Computed values

With r2SCAN, we obtain for AgZn(SeO4)2 (C2/m) a heat of formation of -0.7 eV atom⁻¹.
With vdW-DF, we obtain for Ag2CaBr4 (C2/m) a heat of formation of -1.4 eV atom⁻¹.
With r2SCAN, we obtain for Na3PS3 (P213) a heat of formation of -1.0 eV atom⁻¹.
With optB88-vdW, we obtain for RbKNa2SeS (Imm2) (remark: doubtful: it includes the strain energy of another functional's geometry) a heat of formation of -1.2 eV atom⁻¹.
With r2SCAN, we obtain for Cr3Co2SiC (Fd-3m) a heat of formation of -0.1 eV atom⁻¹.
Calculations on Zr2PS2 (R-3m) with r²SCAN+rVV10 yield a heat of formation of -1.7 eV atom⁻¹.
With r²SCAN+U, we obtain for SrPb2NpO6 (R3) a heat of formation of -2.4 eV atom⁻¹.
Calculations on Ti3Ni4Ge2Si2 (Immm) with TM (remark: doubtful: it includes the strain energy of another functional's geometry) yield a heat of formation of -0.8 eV atom⁻¹.
In experiments on CuSO4·5H2O (P-1), the formation enthalpy is -2280 kJ/mol for CuSO4(H2O)5 (triclinic). Calculations on CuSO4·5H2O (P-1) with MS2 yield a heat of formation of -1.0 eV atom⁻¹.
With rMS-RPBEl, we obtain for TaPd (Pmma) a heat of formation of -0.3 eV atom⁻¹.
With LAK, we obtain for NiPtAl2 (P4/mmm) a heat of formation of -0.8 eV atom⁻¹.
With r²SCAN+rVV10, we obtain for CsNaTcCl6 (P-31c) a heat of formation of -1.6 eV atom⁻¹.
With TM, we obtain for TiCu3 (P4/mmm) (remark: doubtful) a heat of formation of 0.1 eV atom⁻¹.
With r2SCAN, we obtain for Al4Sb2O9 (Pbam) a heat of formation of -2.7 eV atom⁻¹.
With PBEsol, we obtain for Pt3Pd3Ge2Si (P-6) a heat of formation of -0.6 eV atom⁻¹.
Experiment gives AgGaS2 (I-42d) a formation enthalpy of -302.8 kJ/mol, or -0.7846 eV/atom (298 K, EMF). Calculations on AgGaS2 (Pmn21) with r2SCAN yield a heat of formation of -0.5 eV atom⁻¹.